Simulation summary

Na3RhTi2S6 (space group C2/m) by r2SCAN → unit cell volume (Z = 4) 870.2 Å³
RbLa2TlSe4 (space group P-6m2) by PBEsol → unit cell volume (8 atoms) 255.3 Å³
rhombohedral HfSc$_{2}$SrO$_{6}$ (space group No. 155) by PBE → volume of the unit cell (hexagonal axes, 30 atoms) 389.4 Å³, volume per atom 12.98 Å³
rhombohedral CuNi$_{2}$CoSi$_{4}$ (space group No. 166) by PBEsol → unit-cell volume (hexagonal axes) 292.8 Å³, number of atoms in the cell 24, volume per atom 12.20 Å³